Simulation summary

With r²SCAN, we obtain for tetragonal Al3Mg [P4/mmm] (spin-orbit: if heavy) a logarithmic moment ω_log of the Eliashberg spectral function at the r2SCAN level, after any spin-orbit correction of 24.4 meV, a clean-limit London penetration depth (r2SCAN, with any spin-orbit correction) of 23 nm, an intrinsic coherence length ξ_0 (r²SCAN, SOC-corrected where applicable) of 2168 nm and a r2SCAN λ⟨ω²⟩ with spin-orbit correction where applied of 321 meV².